First-principles data

Compound	Space group	System	Functional	Remark	Result
Li2CaGeO4 (lithium calcium germanate)	I-42m	missing Ge atom	r2SCAN with HSE06 band edges	further charges may be stable	(0/2−) CTL above the VBM 3.09 eV; (0/2−) CTL below the CBM 3.08 eV; (2−/3−) CTL above the VBM 3.42 eV; (2−/3−) CTL below the CBM 2.76 eV; (3−/4−) CTL above the VBM 3.85 eV; (3−/4−) CTL below the CBM 2.33 eV
forsterite (magnesium orthosilicate)	-	Al dopant on a Mg site, direct coordinates 0.22 0.25 0.49, Wyckoff symbol 4c	r2SCAN with HSE06 band edges	-	(+/0) CTL above the VBM 6.58 eV; donor ionization energy (+/0) 0.12 eV
TlTaS3	Pnma	interstitial H atom	DD-RSH-CAM	-	(+/0) CTL above the VBM 1.16 eV; donor ionization energy (+/0) 0.00 eV
Sr4RhTaO8	Cmmm	F dopant on an O site, on the 4i (0, 0.16, 0) site	r2SCAN with HSE06 band edges	-	(+/0) CTL above the VBM 2.31 eV; donor ionization energy (+/0) 1.19 eV; acceptor ionization energy (0/−) 2.42 eV; (0/−) CTL below the CBM 1.08 eV
Ba2BiInS5	Cmc21	Sn dopant on an In site	HSE06 hybrid DFT	further charges may be stable	(+/−) CTL above the VBM 1.70 eV; (+/−) CTL below the CBM 0.57 eV
tetragonal magnesium fluoride	-	O dopant on a F site	DD-RSH-CAM	-	(+/0) CTL above the VBM 4.89 eV; donor ionization energy (+/0) 9.35 eV; acceptor ionization energy (0/−) 8.99 eV; (0/−) CTL below the CBM 5.25 eV
BaGaSnH	P3m1	Mg dopant on a Ga site	r2SCAN with HSE06 band edges	-	acceptor ionization energy (0/−) 0.01 eV; (0/−) CTL below the CBM 0.81 eV
Pd(NO3)2 (palladium nitrate)	P21/c	F dopant on an O site, Wyck. 4e, frac. coords [0.03, 0.19, 0.21]	HSE06 hybrid DFT	-	acceptor ionization energy (0/−) 1.94 eV; (0/−) CTL below the CBM 1.60 eV
SrNb4O11	P6322	O vacancy, site 12i at 0.06 0.44 0.65	DD-RSH-CAM	further charges may be stable	(2+/+) CTL above the VBM 4.39 eV; (2+/+) CTL below the CBM 0.71 eV
ordered CdSn0.5Si0.5As2	I-4	missing Cd atom, direct coordinates 0 0.5 0.25, Wyckoff symbol 2c	r2SCAN+rVV10 with HSE06 band edges	further charges may be stable	(2+/2−) CTL above the VBM 0.10 eV; (2+/2−) CTL below the CBM 0.81 eV
α-quartz-type boron arsenate	-	interstitial H atom	DD-RSH-CAM	-	(+/−) CTL above the VBM 5.70 eV; (+/−) CTL below the CBM 3.28 eV
AgGaGeS4 (AGGS)	I-4	N dopant on a S site	r2SCAN with HSE06 band edges	-	acceptor ionization energy (0/−) 1.08 eV; (0/−) CTL below the CBM 2.00 eV
zircon-type hafnium silicate	-	interstitial H atom next to a La dopant on a Hf site	HSE06 hybrid DFT	-	(2+/+) CTL above the VBM 0.20 eV; (2+/+) CTL below the CBM 7.04 eV; (+/0) CTL above the VBM 0.27 eV; donor ionization energy (+/0) 6.97 eV; (0/2−) CTL above the VBM 5.03 eV; (0/2−) CTL below the CBM 2.21 eV
Hf2ON2	P1	S dopant on a N site, on the 1a site, fractional coordinates 0.5, 0.26, 0.03	HSE06 hybrid DFT	-	(+/−) CTL above the VBM 2.96 eV; (+/−) CTL below the CBM 0.19 eV
HgIn4P4S	R3m	P on S's site	r2SCAN+rVV10 with HSE06 band edges	-	(+/−) CTL above the VBM 0.15 eV; (+/−) CTL below the CBM 1.01 eV
InGaZnO4 (IGZO)	P2/m	Li dopant on a Zn site next to a Li dopant on a Zn site, ordered alloy	HSE06 hybrid DFT	-	(−/2−) CTL above the VBM 1.23 eV; (−/2−) CTL below the CBM 1.76 eV
kyanite (Al2SiO5)	-	Ti dopant on an Al site, on the 2i (0.45, 0.7, 0.7) site	r2SCAN with HSE06 band edges	-	(+/0) CTL above the VBM 3.88 eV; donor ionization energy (+/0) 3.81 eV; acceptor ionization energy (0/−) 6.19 eV; (0/−) CTL below the CBM 1.51 eV
SrZr6O2F22	P63mc	Zr on Sr's site	HSE06 hybrid DFT	further charges may be stable; The perfect crystal gains by a distortion that a defect or a carrier set off in another calculation, so it is probably unstable at 0 K, and these numbers are for the undistorted form	(2+/0) CTL above the VBM 5.98 eV; (2+/0) CTL below the CBM 0.79 eV
TbBi2O4Br	P4/mmm	interstitial H	HSE06 hybrid DFT	4f levels left out	(+/0) CTL above the VBM 2.27 eV; donor ionization energy (+/0) 0.00 eV
Sr2TbAlSe5	Cmc21	missing Al atom	HSE06 hybrid DFT	further charges may be stable; 4f levels left out	(+/−) CTL above the VBM 0.96 eV; (+/−) CTL below the CBM 1.50 eV; (−/3−) CTL above the VBM 1.63 eV; (−/3−) CTL below the CBM 0.83 eV
Tm4O4(BO3)Cl	P21/c	missing Cl atom	r2SCAN with HSE06 band edges	further charges may be stable; 4f levels left out	(+/0) CTL above the VBM 4.78 eV; donor ionization energy (+/0) 1.75 eV; acceptor ionization energy (0/−) 5.51 eV; (0/−) CTL below the CBM 1.02 eV
monoclinic zirconia	-	missing Zr atom next to a Ti dopant on a Zr site	r2SCAN meta-GGA	the host may rearrange around Ti_Zr–v_Zr(-2); Ti_Zr–v_Zr can rearrange into a lower defect	(2−/4−) CTL above the VBM 1.20 eV
Mg2P2Se6	R-3	Br dopant on a Se site	HSE06 hybrid DFT	-	(+/0) CTL above the VBM 1.35 eV; donor ionization energy (+/0) 1.66 eV; acceptor ionization energy (0/−) 1.52 eV; (0/−) CTL below the CBM 1.49 eV
zinc-blende InP	F-43m	Se on P's site next to a vacancy of In	r2SCAN meta-GGA	Se_P–v_In(+1) can rearrange into a lower defect; Se_P–v_In can rearrange into a lower defect	(+/0) CTL above the VBM -0.13 eV
alpha-PbO2-type germanium dioxide	-	Si dopant on a Ge site	r2SCAN with HSE06 band edges	-	(+/0) CTL above the VBM 0.79 eV; donor ionization energy (+/0) 3.19 eV
NaZnP	P4/nmm	C on P's site	r2SCAN with HSE06 band edges	-	acceptor ionization energy (0/−) 0.41 eV; (0/−) CTL below the CBM 1.36 eV
Ba(AsF6)2 (barium hexafluoroarsenate)	P1	Mo dopant on an As site, on the 1a site, fractional coordinates 0.49, 0.54, 0.26	HSE06 hybrid DFT	-	(+/0) CTL above the VBM 3.68 eV; donor ionization energy (+/0) 4.38 eV; acceptor ionization energy (0/−) 6.26 eV; (0/−) CTL below the CBM 1.80 eV
YBiO3	Pnma	N dopant on an O site, crystallographic site 8d, x/a = 0.18, y/b = 0.57, z/c = 0.66	HSE06 hybrid DFT	-	(3+/2+) CTL above the VBM 0.15 eV; (3+/2+) CTL below the CBM 3.79 eV
A-type yttrium oxide	P-3m1	Mg dopant on an Y site	HSE06 hybrid DFT	further charges may be stable	(+/−) CTL above the VBM 0.75 eV; (+/−) CTL below the CBM 4.99 eV
V2O3(SeO3)2	P21/c	C dopant on an O site, Wyck. 4e, frac. coords [0.06, 0.54, 0.84]	r2SCAN+rVV10 with HSE06 band edges	further charges may be stable	(4+/2+) CTL above the VBM 1.95 eV; (4+/2+) CTL below the CBM 1.35 eV; (2+/+) CTL above the VBM 2.20 eV; (2+/+) CTL below the CBM 1.10 eV
cubic diamond (carbon)	-	substitutional Si impurity next to a substitutional Si impurity	HSE06 hybrid DFT	-	(+/0) CTL above the VBM 0.36 eV; donor ionization energy (+/0) 4.95 eV; (0/2−) CTL above the VBM 5.14 eV; (0/2−) CTL below the CBM 0.16 eV
LaBiCu2O2Se2	P4mm	Pb dopant on a Bi site	HSE06 hybrid DFT	-	acceptor ionization energy (0/−) 0.01 eV; (0/−) CTL below the CBM 1.00 eV